BaCuSb2 in I4/mmm by GGA-PBE => unit cell volume (Z = 4) 469.0 Å³
orthorhombic CuGaO$_{2}$ in Pna2$_{1}$ by GGA-PBE => unit cell volume 197.2 Å³, number of atoms in the cell 16
monoclinic Pb$_{2}$SeTe in C2/m by GGA-PBEsol => unit cell volume 741.2 Å³, number of formula units Z 6
cubic perovskite LaAlO$_{3}$ by r²SCAN => conventional cell volume 54.17 Å³, number of atoms in the cell 5
Cu4Pd12S7 in I-43m by r²SCAN => cell volume (Z = 2) 700.1 Å³, volume per atom 15.22 Å³
Sr2SH2 in I4/mmm by PET-MAD-S 1.6 (machine-learned potential) => cell volume V 188.4 Å³, number of atoms in the cell 10
cubic Fe$_{2}$CoCu in Fm-3m by r²SCAN => unit cell volume (Z = 4) 187.0 Å³
rocksalt BaSe by GGA-PBE => unit cell volume (8 atoms) 297.4 Å³
pyrite-type OsS$_{2}$ by GGA-PBE => cell volume 181.4 Å³, number of formula units Z 4
Zn2Hg2SSe3 in P-421m by HSE06 => unit cell volume 404.7 Å³, number of formula units Z 2
enargite-type Cu$_{3}$PS$_{4}$ by BEEF-vdW => conventional cell volume (Z = 2) 288.8 Å³, volume per atom 18.05 Å³
tetragonal ordered MnSe$_{0.2}$Te$_{0.8}$ in I-4m2 by GGA-PBEsol (remark: not the ground state) => volume of the unit cell (20 atoms) 578.5 Å³, volume per atom 28.92 Å³
hexagonal NaBeSb in P6$_{3}$/mmc by r²SCAN => unit-cell volume (Z = 2) 138.8 Å³
MnSn3Te4 in Pm-3m by GGA-PBE => unit cell volume 246.8 Å³, number of atoms in the cell 8, volume per atom 30.86 Å³
monoclinic Ca$_{5}$Si$_{2}$N$_{6}$ in C2/m by r²SCAN => cell volume 370.2 Å³, number of formula units Z 2
tetragonal Fr$_{2}$RbHg$_{2}$F$_{7}$ in I4/mmm by r²SCAN => cell volume (24 atoms) 506.2 Å³
rhombohedral Pt$_{2}$CuIn$_{4}$ in R-3m by r²SCAN => unit cell volume (hexagonal axes) 436.8 Å³, number of formula units Z 3
hexagonal SrAgAs in P-6m2 by HSEsol => volume of the conventional unit cell (3 atoms) 73.77 Å³, volume per atom 24.59 Å³
Ba2CaPd3O6 in Fmmm by r²SCAN => unit cell volume (Z = 8) 1512 Å³, volume per atom 15.75 Å³
monoclinic HfMnNiZn$_{2}$Ge$_{4}$ in Cm by r²SCAN => unit cell volume (144 atoms) 2537 Å³
rhombohedral IrCo in R-3m by MACE-MPA-0 (machine-learned potential) => unit cell volume (hexagonal axes) 77.93 Å³, number of atoms in the cell 6, volume per atom 12.99 Å³
TaNb3P4 in Pmm2 by PET-OMAD-S (machine-learned potential) => unit-cell volume 124.3 Å³, number of atoms in the cell 8
orthorhombic Rb$_{4}$CoO$_{2}$I$_{2}$ in Immm by r2SCAN+rVV10 => volume of the unit cell (36 atoms) 1245 Å³, volume per atom 34.57 Å³
orthorhombic BaSrPb$_{2}$O$_{6}$ in Imm2 by GGA-PBEsol => volume of the conventional unit cell 304.1 Å³, number of atoms in the cell 20